First-principles data

monoclinic AgCrO3F in C2/m, monoclinic was studied in r2SCAN, where its nearest-neighbour Cr–O distance equals 1.61 Å, its nearest-neighbour Cr–F distance equals 1.75 Å and its nearest-neighbour Ag–O distance equals 2.21 Å.

rhombohedral CaHgCl2 in R-3m, rhombohedral was studied in r²SCAN+rVV10, where its ΔE_hull equals 118 meV atom⁻¹, its cohesive energy equals 3.38 eV atom⁻¹, its theoretical density equals 4.20 g/cc and its formation energy with SOC equals -1.965 eV atom⁻¹.

Within r²SCAN+rVV10, rhombohedral PbSn2As2 in R-3m, rhombohedral is found to have a CIELAB lightness of 90, an a* (CIELAB colour) of 0.00, a b* coordinate in CIELAB colour space of 0.00 and a C* of 0.00.

Within HSE06 + spin-orbit coupling, BaCaGe in Pnma is found to have a σ/τ at zero doping and T = 600 K of 0.0098 ×10¹⁸ per Ω m s and a σ/τ at zero doping and T = 900 K of 0.15 ×10¹⁸ per Ω m s.

Within r2SCAN, tetragonal Y2Cu2O2SeS in P4mm, tetragonal is found to have a wavenumber of the most intense Raman band of 89 cm⁻¹, a percentage contribution of the strongest mode to the total integrated Raman intensity of 36, an absolute Raman scattering efficiency of the strongest line of 710 ×10⁻⁹ per cm per sr, a Raman efficiency (total) of 2000 ×10⁻⁹ per cm per sr and an average high-frequency dielectric constant ε∞ of 6.73.

Within r2SCAN, orthorhombic Y2Zn3 in Cmcm, orthorhombic is found to have a magnetization M of 0.08 μB per atom.

tetragonal Y2Ni4RhSi3 in P-4m2, tetragonal was studied in r2SCAN, where its average Bader volume of Y equals 14.2 Å^3, its average Bader volume of Ni equals 14.4 Å^3, its average Bader volume of Rh equals 18.0 Å^3 and its average Bader volume of Si equals 15.2 Å^3.

monoclinic Cd2Ge2As3P in C2, monoclinic (300 K) was studied in r²SCAN+rVV10, where its median free path of the heat carriers equals 200 nm, its median group speed of heat-conducting phonon modes equals 2.3 km/s and its median relaxation time τ of the heat carriers equals 78 ps.

tetragonal Mg4ZnO5 in I4/mmm, tetragonal (external pressure of 12 GPa) was studied in rigid-ion Morse (force field), where its average volume per atom equals 8.9 Å^3/atom.

Within HSE06+D3(BJ), the Ta_Ti defect (next to 3 S and 3 Se) in triclinic Ti2Pt3S5Se5 in P1, triclinic (1 of 4 replaced) is found to have a computed largest energy gap near the Fermi level of 0.585 eV and a computed E_LUMO − E_HOMO of 0.000 eV.

Within r2SCAN, triclinic Hf3TaMn8 in P1, triclinic is found to have a maximum spin moment within an atomic sphere of 3.07 Bohr magnetons.

Within r²SCAN+U, hexagonal Ba2CrTaO6 in P63/mmc, hexagonal is found to have an O c-axis RMS displacement at 298 K of 0.078 Å and an rms displacement of O perpendicular to c at 298 K of 0.079 Å.

Within r²SCAN+rVV10 with HSE06 band edges, the MgCN2(11-20) [R-3m]/RuP2(010) [Pnnm] heterojunction is found to have a valence band lineup (MgCN2 measured from RuP2) of -1.28 eV and a conduction band lineup (MgCN2 measured from RuP2) of 2.70 eV.

GaN(100) [F-43m] deposited on BP(100) [F-43m], fit 2 was studied in r²SCAN+rVV10, where its minimum film–substrate interatomic distance equals 1.65 Å.

triclinic C14H34B18CoOS4 in P1, triclinic was studied in r²SCAN+rVV10, where its number of 3d electrons per cobalt atom in filled states equals 7.7, its DOS-weighted average of E − E_VBM over occupied Co 3d states equals -2.20 eV, its number of 1s electrons per hydrogen atom in filled states equals 0.8, its DOS-weighted average of E − E_VBM over occupied H 1s states equals -5.25 eV, its number of 2p electrons per boron atom in filled states equals 2.2 and its DOS-weighted average of E − E_VBM over occupied B 2p states equals -4.44 eV.

Within a dielectric-dependent hybrid + spin-orbit coupling, the KNbO3/BaxPb1−xSnO3 (x = 0.5) heterojunction on a (001) LaScO3 substrate is found to have a valence band lineup (KNbO3 measured from Ba0.5Pb0.5SnO3) of 0.172 eV, a computed band gap of KNbO3 of 2.785 eV and a computed band gap of Ba0.5Pb0.5SnO3 of 3.105 eV.